formula & space group & method & λ (r2SCAN, 0.1 holes/atom) & logarithmic average phonon frequency ω$_{log}$ at 0.1 holes per atom in r2SCAN [meV] & superconducting T$_{c}$ from an anisotropic r2SCAN calculation at a hole concentration of 0.1 per atom [K] & SC transition temperature (r2SCAN, hole-doped, 0.1 h⁺/atom) [K] \\
\hline
ordered Cd$_{0.5}$Zn$_{0.5}$SnSb$_{2}$ & I$\bar{4}$ & r2SCAN meta-GGA & 0.33 & 8.4 & 0.0 & 0.0 \\